Calculated properties

Crystal; Space group; Method; Result
HgAsP; R3m; DD-RSH-CAM with spin-orbit coupling; calculated smallest vertical gap relative to the band gap Eg, both from DD-RSH-CAM 0.65 eV
TaW10Mo3As; P4/nmm; DFT (r2SCAN); average volume per atom 16.0 Å³ per atom